Calculated properties

At the vdW-DF-cx level, orthorhombic BiSbSe<sub>3</sub> (space group Pnma) shows a conventional cell volume (Z = 4) of 540.8 Å³.
According to rev-vdW-DF2, VTiPtSe<sub>6</sub> (space group P3m1) has a cell volume V of 190.3 Å³ and a number of atoms in the cell of 9.
At the r2SCAN+U+rVV10 level, calcium manganite (space group Pnma) shows a unit cell volume (Z = 4) of 204.6 Å³ and a volume per atom of 10.23 Å³.
At the MACE-MPA-0 (machine-learned potential) level, MnPdF4 (space group Cmmm) shows a cell volume V (Z = 2) of 172.3 Å³.
According to DFT-r2SCAN, Sr<sub>2</sub>GdO<sub>4</sub> (space group Pbam) has a volume of the conventional unit cell (Z = 2) of 225.2 Å³ and a volume per atom of 16.09 Å³.
At the DFT-r2SCAN level, TlY<sub>4</sub>N<sub>3</sub> (space group P6<sub>3</sub>/mmc) shows a conventional cell volume of 285.8 Å³, a number of atoms in the cell of 16 and a volume per atom of 17.86 Å³.
According to SevenNet-0 (machine-learned potential), MgGa2Se4 (space group Cmcm) has a unit cell volume of 599.5 Å³, a number of atoms in the cell of 28 and a volume per atom of 21.41 Å³.
At the r2SCAN+rVV10 level, MoPt2Se6 (space group C2/m) shows a conventional cell volume (18 atoms) of 409.1 Å³.
At the DFT-r2SCAN level, BaSrTi2O6 (space group Fm-3m) shows a unit cell volume (40 atoms) of 494.0 Å³ and a volume per atom of 12.35 Å³.
At the DFT-r2SCAN level, ZnRu<sub>2</sub>O<sub>6</sub> (space group P321) shows a unit cell volume (Z = 3) of 275.4 Å³.
According to DFT-r2SCAN, Ti<sub>3</sub>Ga<sub>2</sub>O (space group P4<sub>1</sub>32) has a volume of the unit cell of 317.8 Å³, a number of formula units Z of 4 and a volume per atom of 13.24 Å³.
According to DFT-r2SCAN, ZrNi<sub>4</sub>Al<sub>8</sub> (space group I4/mmm) has a volume of the unit cell (Z = 2) of 357.0 Å³ and a volume per atom of 13.73 Å³.
At the DFT-PBEsol level, ordered Mg<sub>0.25</sub>Cd<sub>0.75</sub>O (space group I4/mmm) shows a unit cell volume of 196.5 Å³ and a number of atoms in the cell of 16.
According to DFT-PBEsol, CdZnGe<sub>2</sub>O<sub>6</sub> (space group R3) has a conventional cell volume (hexagonal axes) of 319.0 Å³, a number of atoms in the cell of 30 and a volume per atom of 10.63 Å³.
According to EAM (force field), PdAg<sub>8</sub> (space group I4/mmm) has a volume of the conventional unit cell of 302.1 Å³ and a number of formula units Z of 2.
At the HSEsol level, LiTlHgTe<sub>2</sub> (space group I-4m2) shows a volume of the unit cell (Z = 2) of 287.7 Å³.